Simulation summary

[DFT (PBEsol)] HfPdNiCu in Pmmm, no. 47: unit cell volume = 56.18 Å³, number of formula units Z = 1
[r2SCAN meta-GGA] YRh4Ga2Al in R-3m, no. 166: unit cell volume (hexagonal axes, Z = 3) = 360.7 Å³, volume per atom = 15.03 Å³
[CHGNet 0.3.0 (machine-learned potential)] NaTmS2O8 in P2_1/m, no. 11: unit cell volume = 335.5 Å³, number of formula units Z = 2, volume per atom = 13.98 Å³
[BEEF-vdW] HoSH in P-6m2, no. 187: unit cell volume = 46.34 Å³, number of formula units Z = 1, volume per atom = 15.45 Å³
[r²SCAN+rVV10] Sr2MoO5 in P2_12_12_1, no. 19: unit cell volume (Z = 4) = 475.8 Å³
[DFT (PBE)] Fe4Co3Ni in P4/mmm: unit cell volume (Z = 1) = 92.03 Å³
[DFT (PBEsol)] Ba2HfPbO6 in P4/mmm, no. 123: unit cell volume = 149.8 Å³, number of atoms in the cell = 10
[PET-OMat-S (machine-learned potential)] PtGeSe in Pca21: unit cell volume (12 atoms) = 227.6 Å³
[r2SCAN meta-GGA] tetragonal YOCl in P4/nmm: unit cell volume (6 atoms) = 101.5 Å³
[r²SCAN+U] FeIrO4 in Cmmm, no. 65: unit cell volume (Z = 2) = 127.3 Å³
[MACE-MPA-0 (machine-learned potential)] Ti4IrNi3 in R-3m: unit cell volume (hexagonal axes) = 339.0 Å³, number of atoms in the cell = 24
[PW91] γ-Cu3Sn in Fm-3m: unit cell volume = 235.6 Å³, number of formula units Z = 4
[PBEsol+D3] BaLa2SnO6 in R3, no. 146: unit cell volume (hexagonal axes, 30 atoms) = 500.0 Å³
[DFT-LDA] Pt3CuAl4 in R3: unit cell volume (hexagonal axes) = 334.5 Å³, number of formula units Z = 3, volume per atom = 13.94 Å³
[r2SCAN meta-GGA] RuOsIr2 in R3m: unit cell volume (hexagonal axes) = 168.0 Å³, number of atoms in the cell = 12, volume per atom = 14.00 Å³
[BEEF-vdW] LaIrGaN in P4/nmm, no. 129: unit cell volume = 143.3 Å³, number of atoms in the cell = 8, volume per atom = 17.92 Å³
[r²SCAN+U] NiFe3Sb2(PO4)6 in R3, no. 146: unit cell volume (hexagonal axes) = 1375 Å³, number of atoms in the cell = 108
[r²SCAN+D3(BJ)-ATM+SOC] YAlCl6 in C2, no. 5: unit cell volume (Z = 2) = 420.3 Å³
[SevenNet-l3i5 (machine-learned potential)] Co7Ge2Si2 in P3m1, no. 156: unit cell volume (Z = 1) = 130.3 Å³
[SevenNet-l3i5+D3(BJ) (machine-learned potential)] Al4As3Bi in P3m1, no. 156: unit cell volume = 198.8 Å³, number of formula units Z = 1, volume per atom = 24.85 Å³
[DFT (PBEsol)] Zn4SSeTe2 in C2/m, no. 12: unit cell volume = 317.7 Å³, number of formula units Z = 2
[rev-vdW-DF2] H5AsP2O10 in P-1, no. 2: unit cell volume (18 atoms) = 174.5 Å³
[Stillinger-Weber (force field)] 8H-ZnS: unit cell volume (Z = 8) = 316.0 Å³
[rVV10] In5AlSb5As in P3m1, no. 156: unit cell volume = 417.3 Å³, number of atoms in the cell = 12